First-principles data

We ran r2SCAN on Ta4CuB [#124] and found that its E_hull is 16 meV/atom, its cohesive energy is 7.28 eV per atom, its total DOS at the Fermi energy is 0.53 per eV per atom, its γ_bare is 7.56 mJ/(mol K²), its ρ is 15 g/cc and its formation enthalpy with spin-orbit coupling is -0.301 eV per atom.
When YHfRh2 [#123] is calculated with r2SCAN, the E_hull is 72 meV/atom, the cohesive energy is 6.18 eV per atom, the total DOS at the Fermi energy is 0.64 per eV per atom, the γ_bare is 6.00 mJ/(mol K²), the ρ is 10.65 g/cc and the formation enthalpy with spin-orbit coupling is -0.840 eV per atom.
When TaS3 [#11] is calculated with r²SCAN+rVV10, the heat capacity at 50 K and constant volume is 14.8 J/(mol K), the heat capacity at 100 K and constant volume is 42.4 J/(mol K), the heat capacity at 200 K and constant volume is 76.0 J/(mol K), the heat capacity at 298 K and constant volume is 87.6 J/(mol K), the heat capacity at 600 K and constant volume is 96.4 J/(mol K) and the heat capacity at 1000 K and constant volume is 98.4 J/(mol K).
We ran r²SCAN+U on Mn4O7F [#4] and found that its E_hull is 51 meV/atom, its total DOS at the Fermi energy is 0.08 per eV per atom, its γ_bare is 2.2 mJ/(mol K²) and its ρ is 5.06 g/cc.
We ran PBEsol+DMFT on hcp Co [#194] and found that its coefficient of the T-linear term in the electronic heat capacity is 12.55 mJ/(mol K²). In experiments on it, the Sommerfeld coefficient is 4.73 mJ/(mol K²) (low-temperature specific heat).
When Hf3TiAl8 [R3m] is calculated with r2SCAN, the E_hull is 26 meV/atom, the cohesive energy is 4.85 eV per atom, the total DOS at the Fermi energy is 0.23 per eV per atom, the γ_bare is 6.5 mJ/(mol K²), the ρ is 6.58 g/cc and the formation enthalpy with spin-orbit coupling is -0.476 eV per atom.
We ran r²SCAN+rVV10 on AgBi2Se3Cl [#11] and found that its heat capacity at 50 K and constant volume is 91.7 J/(mol K), its heat capacity at 100 K and constant volume is 142.1 J/(mol K), its heat capacity at 200 K and constant volume is 165.2 J/(mol K), its heat capacity at 298 K and constant volume is 170.1 J/(mol K), its heat capacity at 600 K and constant volume is 173.6 J/(mol K) and its heat capacity at 1000 K and constant volume is 174.3 J/(mol K).
We ran r2SCAN on Ce2InS5 [#55] and found that its E_hull is 32 meV/atom, its cohesive energy is 4.89 eV per atom, its total DOS at the Fermi energy is 0.84 per eV per atom, its γ_bare is 15.76 mJ/(mol K²) and its ρ is 5.28 g/cc.
We ran PBEsol+DMFT on TaVSSe3 [#156] and found that its coefficient of the T-linear term in the electronic heat capacity is 14.340 mJ/(mol K²).
When ScMg2Rh [#99] is calculated with r2SCAN, the E_hull is 67 meV/atom, the cohesive energy is 3.69 eV per atom, the total DOS at the Fermi energy is 0.45 per eV per atom, the γ_bare is 4.20 mJ/(mol K²) and the ρ is 4.19 g/cc.
When Sc3RhAl3Sn2 [P-62m] is calculated with PBEsol+DMFT, the coefficient of the T-linear term in the electronic heat capacity is 6.966 mJ/(mol K²).
When aluminate sodalite Ca4Al6O12S is calculated with r2SCAN, the heat capacity at 50 K and constant volume is 62 J/(mol K), the heat capacity at 100 K and constant volume is 166 J/(mol K), the heat capacity at 200 K and constant volume is 313 J/(mol K), the heat capacity at 298 K and constant volume is 402 J/(mol K), the heat capacity at 600 K and constant volume is 515 J/(mol K) and the heat capacity at 1000 K and constant volume is 550 J/(mol K).
We ran r2SCAN on BaRhIrGa2 [#119] and found that its E_hull is 48 meV/atom, its cohesive energy is 4.71 eV per atom, its total DOS at the Fermi energy is 0.24 per eV per atom, its γ_bare is 2.80 mJ/(mol K²), its ρ is 9.19 g/cc and its formation enthalpy with spin-orbit coupling is -0.639 eV per atom.
We ran r2SCAN on Cu3NbSe2S2 [#35] and found that its heat capacity at 50 K and constant volume is 56.8 J/(mol K), its heat capacity at 100 K and constant volume is 118.4 J/(mol K), its heat capacity at 200 K and constant volume is 168.0 J/(mol K), its heat capacity at 298 K and constant volume is 184.0 J/(mol K), its heat capacity at 600 K and constant volume is 195.2 J/(mol K) and its heat capacity at 1000 K and constant volume is 198.4 J/(mol K).
We ran r²SCAN+rVV10 on a-Zr12.8La9.3Si9.3Al4.3O64.4 (remark: a learned potential made the glass) and found that its vibrational contribution to the entropy at room temperature is 2.25 k_B per atom and its zero-point energy per atom is 76.3 meV/atom.
We ran PBEsol+DMFT on ZrMn6GaSi5 [#187] and found that its coefficient of the T-linear term in the electronic heat capacity is 145.7 mJ/(mol K²).
We ran r2SCAN on NbNi6Zn5 [#10] and found that its E_hull is 32 meV/atom, its cohesive energy is 3.70 eV per atom, its total DOS at the Fermi energy is 0.44 per eV per atom, its γ_bare is 12.6 mJ/(mol K²) and its ρ is 8.85 g/cc.
We ran r²SCAN+rVV10 on Hg2UCl5 [I4/mmm] and found that its E_hull is 88 meV/atom, its cohesive energy is 3.23 eV per atom, its total DOS at the Fermi energy is 0.19 per eV per atom, its γ_bare is 3.60 mJ/(mol K²), its ρ is 5.44 g/cc and its formation enthalpy with spin-orbit coupling is -1.474 eV per atom.
When Na3GaB4O9 [#11] is calculated with r2SCAN, the phonon entropy Sph(50 K) is 14 J/(mol K), the phonon entropy Sph(100 K) is 60 J/(mol K), the phonon entropy Sph(200 K) is 160 J/(mol K), the phonon entropy Sph(298 K) is 250 J/(mol K), the phonon entropy Sph(600 K) is 466 J/(mol K) and the phonon entropy Sph(1000 K) is 658 J/(mol K).
When Ca5GeSi2 [#140] is calculated with r2SCAN, the E_hull is 0.0 meV/atom, the cohesive energy is 3.59 eV per atom, the total DOS at the Fermi energy is 0.23 per eV per atom, the γ_bare is 4.32 mJ/(mol K²) and the ρ is 2.52 g/cc.
We ran PET-OMAD-S (machine-learned potential) on LiCu2Si [Fm-3m] (at 5 GPa) and found that its min. optical phonon freq. at Γ (imag. as negative) is 147.4 1/cm, its directionally averaged linear coefficient of thermal expansion (CTE) at room temperature is 16.33 ppm/°C, its Gruneisen gamma at room temperature is 1.969, its heat capacity at room temperature under constant pressure is 88.28 J/(mol K) and its 298.15 K entropy is 103.80 J/(mol K).
When Ti3CNS [#164] is calculated with r2SCAN, the E_hull is 83 meV/atom, the cohesive energy is 6.42 eV per atom, the total DOS at the Fermi energy is 0.42 per eV per atom, the γ_bare is 5.94 mJ/(mol K²) and the ρ is 4.89 g/cc.
When NbRuRhAu [#47] is calculated with r2SCAN, the E_hull is 67 meV/atom, the cohesive energy is 5.65 eV per atom, the total DOS at the Fermi energy is 0.71 per eV per atom, the γ_bare is 6.68 mJ/(mol K²), the ρ is 13.45 g/cc and the formation enthalpy with spin-orbit coupling is -0.277 eV per atom.
When Au2TiGa [Fm-3m] is calculated with r2SCAN, the E_hull is 100 meV/atom, the cohesive energy is 3.92 eV per atom, the total DOS at the Fermi energy is 0.43 per eV per atom, the γ_bare is 4.08 mJ/(mol K²), the ρ is 12.82 g/cc and the formation enthalpy with spin-orbit coupling is -0.345 eV per atom.